| Compound | Space group | System | Theory | Result |
|---|---|---|---|---|
| SiTaC2 | R-3m | - | r2SCAN | density of states within about 0.2 eV of the Fermi level 0.244 states/eV per atom; mean Fermi velocity 6.951 10⁵ m/s; Drude plasma energy (mean over directions) 5.856 eV; Drude plasma energy (in the basal plane) 5.593 eV; Drude plasma energy (along c) 6.348 eV; resistivity times mean free path, ρλ (mean over directions) 10.78 10⁻¹⁶ Ω m² |
| TaNbC | #156 | - | r2SCAN | density of states within about 0.2 eV of the Fermi level 0.244 states/eV per atom; mean Fermi velocity 4.094 10⁵ m/s; shear modulus (Hill average) 131.4 GPa; Young's modulus (Hill average) 336.0 GPa; elastic constant C11 461.2 GPa; elastic constant C12 161.0 GPa |
| WTiGe2Si2 | #99 | - | LDA | density of states within about 0.2 eV of the Fermi level 0.332 states/eV per atom |
| Sr2ZrFeO6 | #225 | - | PBEsol | density of states within about 0.2 eV of the Fermi level 0.359 states/eV per atom; spin polarisation near the Fermi level -99.98 %; largest spin moment on one atom 1.696 μB |
| TaZr2C2N | #156 | on the lattice of HfZr2C2N | PBE | density of states within about 0.2 eV of the Fermi level 0.305 states/eV per atom |
| B2 LuAu | - | +3% biaxial strain in the (001) plane, other dimensions held | r2SCAN | density of states within about 0.2 eV of the Fermi level 0.482 states/eV per atom; mean Fermi velocity 7.581 10⁵ m/s; Drude plasma energy (mean over directions) 6.063 eV; Drude plasma energy (in the basal plane) 6.120 eV; Drude plasma energy (along c) 5.947 eV; resistivity times mean free path, ρλ (mean over directions) 11.40 10⁻¹⁶ Ω m² |
| RhPtTi2 | #123 | - | PBEsol | density of states within about 0.2 eV of the Fermi level 1.204 states/eV per atom; mean Fermi velocity 3.372 10⁵ m/s |
| V2TaNbC4 | #123 | - | PBE | density of states within about 0.2 eV of the Fermi level 0.520 states/eV per atom |
| Ir4Ga3Si | #229 | - | PBEsol | density of states within about 0.2 eV of the Fermi level 0.699 states/eV per atom |
| SrCaTa2O6 | Imm2 | - | LDA+U | density of states within about 0.2 eV of the Fermi level 0.272 states/eV per atom |
| D019 Fe3Ge | P63/mmc | (0001) surface, 8.3 Å film | PBE | density of states within about 0.2 eV of the Fermi level 0.734 states/eV per atom; spin polarisation near the Fermi level -18.77 %; largest spin moment on one atom 2.231 μB |
| CoNi3Ge2Si2 | #6 | +3% biaxial strain in the (001) plane | PBE+rVV10L | density of states within about 0.2 eV of the Fermi level 0.313 states/eV per atom |